Within r2SCAN+U, MgVO2 [I41/amd] is found to have a cell volume V (16 atoms) of 155.5 Å³.

OsTcTe4 [#14] was studied in DFT-r2SCAN, where its cell volume V equals 275.4 Å³, its number of atoms in the cell equals 12 and its volume per atom equals 22.95 Å³.

Within DFT-r2SCAN, CoHf6N4 [#63] is found to have a cell volume V (44 atoms) of 587.0 Å³.

Within r2SCAN+U, CoPtTaO6 [#102] is found to have a cell volume V (Z = 2) of 188.3 Å³ and a volume per atom of 10.46 Å³.